Computed values

According to r²SCAN+rVV10 and r²SCAN, TaCu2RbSe4 (space group No. 40) has a main Raman peak position of 253 1/cm, a percentage share of the strongest Raman line in the spectrum's area of 36, a scattering efficiency of the most intense Raman band of 1400 ×10⁻⁹ per cm per sr, a total Raman scattering efficiency of 3800 ×10⁻⁹ per cm per sr and a directionally averaged high-frequency permittivity of 5.45.
According to r²SCAN+rVV10 and r²SCAN, SnSr2SeS3 (space group No. 40) has a main Raman peak position of 333 1/cm, a percentage share of the strongest Raman line in the spectrum's area of 36, a scattering efficiency of the most intense Raman band of 1500 ×10⁻⁹ per cm per sr, a total Raman scattering efficiency of 4400 ×10⁻⁹ per cm per sr and a directionally averaged high-frequency permittivity of 5.00.
According to r2SCAN meta-GGA, half-Heusler CoTiSb has a main Raman peak position of 261 1/cm, a percentage share of the strongest Raman line in the spectrum's area of 72, a scattering efficiency of the most intense Raman band of 7100 ×10⁻⁹ per cm per sr, a total Raman scattering efficiency of 9800 ×10⁻⁹ per cm per sr and a directionally averaged high-frequency permittivity of 18.44.
According to r2SCAN meta-GGA, Ba3SiO5 (space group No. 140) has a main Raman peak position of 820 1/cm, a percentage share of the strongest Raman line in the spectrum's area of 30, a scattering efficiency of the most intense Raman band of 28 ×10⁻⁹ per cm per sr, a total Raman scattering efficiency of 94 ×10⁻⁹ per cm per sr and a directionally averaged high-frequency permittivity of 3.56.
According to r2SCAN meta-GGA, Hf2TiPd4Sb4 (space group I-42m) has a main Raman peak position of 231 1/cm, a percentage share of the strongest Raman line in the spectrum's area of 13, a scattering efficiency of the most intense Raman band of 1300 ×10⁻⁹ per cm per sr, a total Raman scattering efficiency of 10000 ×10⁻⁹ per cm per sr and a directionally averaged high-frequency permittivity of 18.06.
At the r²SCAN+rVV10 and r²SCAN level, GeSiS3 (space group No. 14) shows a main Raman peak position of 65 1/cm, a percentage share of the strongest Raman line in the spectrum's area of 16, a scattering efficiency of the most intense Raman band of 1600 ×10⁻⁹ per cm per sr, a total Raman scattering efficiency of 9600 ×10⁻⁹ per cm per sr and a directionally averaged high-frequency permittivity of 5.85.
According to r2SCAN meta-GGA, Sr3InB3O9 (space group No. 148) has a main Raman peak position of 353 1/cm, a percentage share of the strongest Raman line in the spectrum's area of 17, a scattering efficiency of the most intense Raman band of 24 ×10⁻⁹ per cm per sr, a total Raman scattering efficiency of 140 ×10⁻⁹ per cm per sr and a directionally averaged high-frequency permittivity of 3.10.
At the r²SCAN+rVV10 and r²SCAN level, In2ZnTe2Se2 (space group No. 5) shows a main Raman peak position of 118 1/cm, a percentage share of the strongest Raman line in the spectrum's area of 40, a scattering efficiency of the most intense Raman band of 9200 ×10⁻⁹ per cm per sr, a total Raman scattering efficiency of 23000 ×10⁻⁹ per cm per sr and a directionally averaged high-frequency permittivity of 7.90.
At the r2SCAN meta-GGA level, Y2GeMoO8 (space group I-4) shows a main Raman peak position of 881 1/cm, a percentage share of the strongest Raman line in the spectrum's area of 52, a scattering efficiency of the most intense Raman band of 840 ×10⁻⁹ per cm per sr, a total Raman scattering efficiency of 1600 ×10⁻⁹ per cm per sr and a directionally averaged high-frequency permittivity of 4.36.
According to r²SCAN+rVV10 and r²SCAN, Hf3Ba4S10 (space group No. 139) has a main Raman peak position of 344 1/cm, a percentage share of the strongest Raman line in the spectrum's area of 49, a scattering efficiency of the most intense Raman band of 590 ×10⁻⁹ per cm per sr, a total Raman scattering efficiency of 1200 ×10⁻⁹ per cm per sr and a directionally averaged high-frequency permittivity of 6.98.
According to r2SCAN meta-GGA, ZnN6 (space group No. 5) has a main Raman peak position of 86 1/cm, a percentage share of the strongest Raman line in the spectrum's area of 21, a scattering efficiency of the most intense Raman band of 280 ×10⁻⁹ per cm per sr, a total Raman scattering efficiency of 1300 ×10⁻⁹ per cm per sr and a directionally averaged high-frequency permittivity of 2.92.
According to r2SCAN meta-GGA, Zn2GeO4 (space group R-3) has a main Raman peak position of 789 1/cm, a percentage share of the strongest Raman line in the spectrum's area of 59, a scattering efficiency of the most intense Raman band of 150 ×10⁻⁹ per cm per sr, a total Raman scattering efficiency of 250 ×10⁻⁹ per cm per sr and a directionally averaged high-frequency permittivity of 3.29.
At the r2SCAN meta-GGA level, Ga2AuCuO4 (space group No. 187) shows a main Raman peak position of 671 1/cm, a percentage share of the strongest Raman line in the spectrum's area of 68, a scattering efficiency of the most intense Raman band of 210 ×10⁻⁹ per cm per sr, a total Raman scattering efficiency of 300 ×10⁻⁹ per cm per sr and a directionally averaged high-frequency permittivity of 6.48.
According to r²SCAN+rVV10 and r²SCAN, Se (space group No. 20) has a main Raman peak position of 185 1/cm, a percentage share of the strongest Raman line in the spectrum's area of 40, a scattering efficiency of the most intense Raman band of 28000 ×10⁻⁹ per cm per sr, a total Raman scattering efficiency of 69000 ×10⁻⁹ per cm per sr and a directionally averaged high-frequency permittivity of 7.90. In experiments on Se (amorphous), the electronic permittivity is 6.6 (298 K).
At the r²SCAN+rVV10 and r²SCAN level, Al2InSb3 (space group No. 9) shows a main Raman peak position of 132 1/cm, a percentage share of the strongest Raman line in the spectrum's area of 21, a scattering efficiency of the most intense Raman band of 1500 ×10⁻⁹ per cm per sr, a total Raman scattering efficiency of 7200 ×10⁻⁹ per cm per sr and a directionally averaged high-frequency permittivity of 11.30.
At the r2SCAN meta-GGA level, GeTa2O6 (space group No. 9) shows a main Raman peak position of 854 1/cm, a percentage share of the strongest Raman line in the spectrum's area of 11, a scattering efficiency of the most intense Raman band of 310 ×10⁻⁹ per cm per sr, a total Raman scattering efficiency of 2800 ×10⁻⁹ per cm per sr and a directionally averaged high-frequency permittivity of 5.27.
At the r2SCAN meta-GGA level, Al2GaCu3Se6 (space group No. 5) shows a main Raman peak position of 185 1/cm, a percentage share of the strongest Raman line in the spectrum's area of 46, a scattering efficiency of the most intense Raman band of 4300 ×10⁻⁹ per cm per sr, a total Raman scattering efficiency of 9300 ×10⁻⁹ per cm per sr and a directionally averaged high-frequency permittivity of 7.70.
At the r2SCAN meta-GGA level, PbRb2O3 (space group No. 36) shows a main Raman peak position of 595 1/cm, a percentage share of the strongest Raman line in the spectrum's area of 30, a scattering efficiency of the most intense Raman band of 310 ×10⁻⁹ per cm per sr, a total Raman scattering efficiency of 1000 ×10⁻⁹ per cm per sr and a directionally averaged high-frequency permittivity of 3.45.
At the r2SCAN meta-GGA level, irarsite (IrAsS) (space group No. 198) shows a main Raman peak position of 130 1/cm, a percentage share of the strongest Raman line in the spectrum's area of 33, a scattering efficiency of the most intense Raman band of 820 ×10⁻⁹ per cm per sr, a total Raman scattering efficiency of 2500 ×10⁻⁹ per cm per sr and a directionally averaged high-frequency permittivity of 13.83.
According to r2SCAN meta-GGA, Sm2SiO4Se (space group No. 57) has a main Raman peak position of 65 1/cm and a directionally averaged high-frequency permittivity of 4.85.
According to r2SCAN meta-GGA, ScNbPt2Sn2 (space group Pmn21) has a main Raman peak position of 242 1/cm, a percentage share of the strongest Raman line in the spectrum's area of 15, a scattering efficiency of the most intense Raman band of 3000 ×10⁻⁹ per cm per sr, a total Raman scattering efficiency of 20000 ×10⁻⁹ per cm per sr and a directionally averaged high-frequency permittivity of 17.53.
According to r²SCAN+rVV10 and r²SCAN, InMg2AgTe4 (space group No. 121) has a main Raman peak position of 132 1/cm, a percentage share of the strongest Raman line in the spectrum's area of 33, a scattering efficiency of the most intense Raman band of 2400 ×10⁻⁹ per cm per sr, a total Raman scattering efficiency of 7200 ×10⁻⁹ per cm per sr and a directionally averaged high-frequency permittivity of 6.67.
According to r2SCAN meta-GGA, BaYCuS3 (space group Cmcm) has a main Raman peak position of 65 1/cm, a percentage share of the strongest Raman line in the spectrum's area of 19, a scattering efficiency of the most intense Raman band of 130 ×10⁻⁹ per cm per sr, a total Raman scattering efficiency of 700 ×10⁻⁹ per cm per sr and a directionally averaged high-frequency permittivity of 6.03.
At the r2SCAN meta-GGA level, Mg3CaSi4O12 (space group No. 5) shows a main Raman peak position of 666 1/cm, a percentage share of the strongest Raman line in the spectrum's area of 19, a scattering efficiency of the most intense Raman band of 15 ×10⁻⁹ per cm per sr, a total Raman scattering efficiency of 79 ×10⁻⁹ per cm per sr and a directionally averaged high-frequency permittivity of 2.78.
According to r2SCAN meta-GGA, kesterite-type ZnCu2GeS4 has a main Raman peak position of 341 1/cm, a percentage share of the strongest Raman line in the spectrum's area of 42, a scattering efficiency of the most intense Raman band of 16000 ×10⁻⁹ per cm per sr, a total Raman scattering efficiency of 38000 ×10⁻⁹ per cm per sr and a directionally averaged high-frequency permittivity of 8.20. When ZnCu2GeS4 (phase not stated) is measured, the electronic permittivity is 6.3 (Sellmeier extrapolation to infinite wavelength, spectroscopic ellipsometry).
According to r2SCAN meta-GGA, hexagonal close-packed Ni has a main Raman peak position of 110 1/cm.
According to r2SCAN meta-GGA, cubic Li2S has a main Raman peak position of 384 1/cm, a percentage share of the strongest Raman line in the spectrum's area of 100, a scattering efficiency of the most intense Raman band of 32 ×10⁻⁹ per cm per sr, a total Raman scattering efficiency of 32 ×10⁻⁹ per cm per sr and a directionally averaged high-frequency permittivity of 3.63.